{"formula": "InSnSe2", "sg": "R-3m", "xc": "r²SCAN+rVV10", "remark": "metallic, and in good metals electrons carry most of the heat", "bulk modulus divided by modulus of rigidity": 3.05, "longitudinal elastic wave velocity (vl) [km s⁻¹]": 3.64, "transverse sound velocity [km s⁻¹]": 1.74, "average speed of sound [km s⁻¹]": 1.95, "Debye temperature (ΘD) [K]": 197, "κL,min [W m⁻¹ K⁻¹]": 0.45}
{"formula": "BaMgNiF6", "sg": "P-31c", "xc": "r²SCAN+U", "bulk modulus divided by modulus of rigidity": 2.71, "longitudinal elastic wave velocity (vl) [km s⁻¹]": 5.03, "transverse sound velocity [km s⁻¹]": 2.50, "average speed of sound [km s⁻¹]": 2.81, "Debye temperature (ΘD) [K]": 338, "κL,min [W m⁻¹ K⁻¹]": 0.91}